## cubic Hg₂Mg₂OF₆ (Fd3̄m)
r2SCAN meta-GGA results
magnetic moment per formula unit: 0.00 μB

## rhombohedral CrTiCN (R3m)
GGA-PBE results
remark: not the ground state
magnetic moment per formula unit: 1.96 μB

## ilmenite FeTiO₃ (R3̄)
GGA-PBEsol results
magnetic moment per formula unit: 4.0 μB

## orthorhombic Sc₂CuTeO₆ (Pnma)
r²SCAN+rVV10 results
magnetic moment per formula unit: 0.00 μB